CAl4I6O [R3m]
functional: HSE06+D3(BJ)
computed smallest direct gap: 2.504 eV

ordered Sc0.25In0.25Al0.5N [P2/m], +2% (001) biaxial strain
functional: DFT-HSE06
computed smallest direct gap: 3.110 eV

(001) Y2Se3 surface [Fddd], thickness t = 12.1 Å
functional: DFT-HSE06
computed smallest direct gap: 2.676 eV

BeCd3S2Se2 [R3m]
functional: WC
computed smallest direct gap: 0.730 eV